DFT results

compound; symmetry; method; splitting of the top two valence bands [eV]
SrInP (strontium indium phosphide); P3m1; r2SCAN+rVV10; 1.48